{"compound": "Cs2AuSb", "space_group": "Cmcm", "method": "r2SCAN", "volume of the unit cell (16 atoms) [Å³]": 681.6, "volume per atom [Å³]": 42.60}
{"compound": "antifluorite Rb2S", "space_group": "Fm-3m", "method": "revPBE+D3", "volume of the unit cell [Å³]": 467.2, "number of formula units Z": 4}